Calculated properties

Al2S3 (Cc); hybrid DFT (HSE06); calculated energy gap 3.99 eV; vs expt.: Al2S3 (P61): band gap = 4.1 eV
CaLaNi₂ (R3m, no. 160); r²SCAN+rVV10; calculated energy gap 0.00 eV